According to DFT-r2SCAN, TaMnCoRu (F-43m) has an absorption of a small sphere in water (400 to 700 nm) of 7.1 μm²/μm³ and an absorption of a small sphere in water (700 to 1350 nm) of 3.8 μm²/μm³. At the DFT-r2SCAN level, Ti3InN (C2/m) shows an absorption of a small sphere in water (400 to 700 nm) of 16 μm²/μm³ and an absorption of a small sphere in water (700 to 1350 nm) of 5.0 μm²/μm³. According to DFT-r2SCAN, ScNi2Au (P4/mmm) has an absorption of a small sphere in water (400 to 700 nm) of 10 μm²/μm³ and an absorption of a small sphere in water (700 to 1350 nm) of 1.8 μm²/μm³. According to DFT-r2SCAN, L12 Pd3Au (Pm-3m) has an absorption of a small sphere in water (400 to 700 nm) of 19 μm²/μm³ and an absorption of a small sphere in water (700 to 1350 nm) of 3.9 μm²/μm³. According to DFT-r2SCAN, RhCuZnIn (F-43m) has an absorption of a small sphere in water (400 to 700 nm) of 29 μm²/μm³ and an absorption of a small sphere in water (700 to 1350 nm) of 5.2 μm²/μm³. According to DFT-r2SCAN, Hf3Mn2Pt (P4/mmm) has an absorption of a small sphere in water (400 to 700 nm) of 10 μm²/μm³ and an absorption of a small sphere in water (700 to 1350 nm) of 3.6 μm²/μm³. According to DFT-r2SCAN, CuNiTe (F-43m) has an absorption of a small sphere in water (400 to 700 nm) of 12 μm²/μm³ and an absorption of a small sphere in water (700 to 1350 nm) of 14 μm²/μm³. According to DFT-r2SCAN, Co2Ir3 (R-3m) has an absorption of a small sphere in water (400 to 700 nm) of 9.6 μm²/μm³ and an absorption of a small sphere in water (700 to 1350 nm) of 1.9 μm²/μm³. At the DFT-r2SCAN level, LiPd2Pb (Fm-3m) shows an absorption of a small sphere in water (400 to 700 nm) of 35 μm²/μm³ and an absorption of a small sphere in water (700 to 1350 nm) of 3.5 μm²/μm³. According to DFT-r2SCAN, WAlGe (P3212) has an absorption of a small sphere in water (400 to 700 nm) of 7.7 μm²/μm³ and an absorption of a small sphere in water (700 to 1350 nm) of 3.4 μm²/μm³. At the DFT-r2SCAN level, Hf5BN4 (I4/m) shows an absorption of a small sphere in water (400 to 700 nm) of 34 μm²/μm³ and an absorption of a small sphere in water (700 to 1350 nm) of 4.9 μm²/μm³. According to DFT-r2SCAN, LaAu3Zn9 (C2/m) has an absorption of a small sphere in water (400 to 700 nm) of 19 μm²/μm³ and an absorption of a small sphere in water (700 to 1350 nm) of 3.3 μm²/μm³. At the DFT-r2SCAN level, CaCuSi (I41md) shows an absorption of a small sphere in water (400 to 700 nm) of 29 μm²/μm³ and an absorption of a small sphere in water (700 to 1350 nm) of 8.6 μm²/μm³. According to DFT-r2SCAN, LaRhP (I41md) has an absorption of a small sphere in water (400 to 700 nm) of 17 μm²/μm³ and an absorption of a small sphere in water (700 to 1350 nm) of 5.6 μm²/μm³. According to DFT-r2SCAN, Mg8RuZn2 (C2/m) has an absorption of a small sphere in water (400 to 700 nm) of 12 μm²/μm³ and an absorption of a small sphere in water (700 to 1350 nm) of 3.8 μm²/μm³. According to DFT-r2SCAN, LaPdAgZn (R3m) has an absorption of a small sphere in water (400 to 700 nm) of 26 μm²/μm³ and an absorption of a small sphere in water (700 to 1350 nm) of 5.2 μm²/μm³. At the DFT-r2SCAN level, TiCuSiAs (P4/nmm) shows an absorption of a small sphere in water (400 to 700 nm) of 11 μm²/μm³ and an absorption of a small sphere in water (700 to 1350 nm) of 4.3 μm²/μm³. According to DFT-r2SCAN, Li2PdAl (F-43m) has an absorption of a small sphere in water (400 to 700 nm) of 43 μm²/μm³ and an absorption of a small sphere in water (700 to 1350 nm) of 1.4 μm²/μm³. At the r2SCAN+rVV10 level, Ta2TeS3 (Imm2) shows an absorption of a small sphere in water (400 to 700 nm) of 5.8 μm²/μm³ and an absorption of a small sphere in water (700 to 1350 nm) of 9.6 μm²/μm³. At the DFT-r2SCAN level, ScRuGa3 (Pm-3m) shows an absorption of a small sphere in water (400 to 700 nm) of 14 μm²/μm³ and an absorption of a small sphere in water (700 to 1350 nm) of 4.7 μm²/μm³. According to DFT-r2SCAN, CaIrZn11 (C2/m) has an absorption of a small sphere in water (400 to 700 nm) of 15 μm²/μm³ and an absorption of a small sphere in water (700 to 1350 nm) of 3.2 μm²/μm³. At the DFT-r2SCAN level, TiTa2Nb2 (C2/m) shows an absorption of a small sphere in water (400 to 700 nm) of 16 μm²/μm³ and an absorption of a small sphere in water (700 to 1350 nm) of 3.6 μm²/μm³. According to DFT-r2SCAN, Sc2ZrZn5 (I4/mmm) has an absorption of a small sphere in water (400 to 700 nm) of 14 μm²/μm³ and an absorption of a small sphere in water (700 to 1350 nm) of 5.5 μm²/μm³. According to DFT-r2SCAN, AgSn2 (I4/mmm) has an absorption of a small sphere in water (400 to 700 nm) of 7.5 μm²/μm³ and an absorption of a small sphere in water (700 to 1350 nm) of 2.1 μm²/μm³.